Simulation summary

Compound  Symmetry  Method  Result
La3AsS2  Immm  MS-PBEl  unit cell volume 322.3 Å³; number of formula units Z 2; volume per atom 26.86 Å³
Al4SeS3  P-6m2  PET-OMat-S+D3(BJ) (machine-learned potential)  unit cell volume 354.1 Å³; number of formula units Z 2
BiCu3Te4  P-43m  r2SCAN-L  unit cell volume (Z = 1) 232.5 Å³
ordered Hf0.5Zr0.5O2  P-1  r2SCAN  unit cell volume (12 atoms) 140.0 Å³
Ti5HfC5  C2/m  r2SCAN  unit cell volume 254.5 Å³; number of formula units Z 2; volume per atom 11.57 Å³
Chevrel-phase Mo3S4  -  GAM  unit cell volume (hexagonal axes) 814.4 Å³; number of atoms in the cell 42; volume per atom 19.39 Å³
Ca2Au2AsBi  P3m1  PBEsol  unit cell volume (6 atoms) 139.2 Å³
HfZr2Cu  P4/mmm  PET-OMat-S (machine-learned potential)  unit cell volume (Z = 1) 80.10 Å³